Formula, Space group, Functional, Remark, Result
L12 TaRh3, Pm-3m, PET-OMat-S (machine-learned potential), -, volume of the conventional unit cell 58.99 Å³; number of atoms in the cell 4
Fe5CoB2, I4/mcm, DFT-r2SCAN, -, volume of the conventional unit cell 321.9 Å³; number of formula units Z 4
Ta2IrAl5, "C2/m, no. 12", DFT-r2SCAN, -, volume of the conventional unit cell 251.9 Å³; number of atoms in the cell 16; volume per atom 15.75 Å³
SrSn2P2, "R-3m, no. 166", DFT-r2SCAN, -, volume of the conventional unit cell (hexagonal axes) 392.9 Å³; number of atoms in the cell 15; volume per atom 26.19 Å³
B1 AgF, -, r2SCANh, -, volume of the conventional unit cell 119.2 Å³; number of formula units Z 4
MnHgS2, "P3m1, no. 156", DFT-PBEsol, not the ground state, volume of the conventional unit cell 92.67 Å³; number of atoms in the cell 4; volume per atom 23.17 Å³
CoCu, "P6_3/mmc, no. 194", EAM (force field), -, volume of the conventional unit cell (Z = 2) 46.17 Å³
SrHfV2O8, "C2/m, no. 12", DFT-r2SCAN, -, volume of the conventional unit cell (24 atoms) 367.7 Å³
TaRh2, I41/amd, r2SCAN+SOC, -, volume of the conventional unit cell 357.3 Å³; number of formula units Z 8
ferrielectric CuInP2S6, -, DFT-r2SCAN, -, volume of the conventional unit cell (Z = 4) 882.0 Å³; volume per atom 22.05 Å³
cubic antiperovskite Na3OCl, -, DFT-PBEsol, -, volume of the conventional unit cell (5 atoms) 90.59 Å³
Cu2ZnO4, Fd-3m, r2SCAN+rVV10, -, volume of the conventional unit cell (Z = 8) 560.0 Å³
wolframite-type ScTaO4, -, DFT-r2SCAN, -, volume of the conventional unit cell 140.7 Å³; number of formula units Z 2; volume per atom 11.73 Å³
Ba3MgRu2O9, "P6_3/mmc, no. 194", DFT-r2SCAN, -, volume of the conventional unit cell 408.9 Å³; number of atoms in the cell 30; volume per atom 13.63 Å³
Rh3GaBi2, "P-62m, no. 189", DFT-r2SCAN, -, volume of the conventional unit cell (6 atoms) 121.0 Å³
TaNb3P4, "Cm, no. 8", PET-OMAD-S (machine-learned potential), -, volume of the conventional unit cell 248.7 Å³; number of formula units Z 2